First-principles data

Crystal, Space group, Method, Unit cell volume (Z = 2) [Å³]
monoclinic Cr5Te8, C2/m, SevenNet-l3i5 (machine-learned potential), 661.2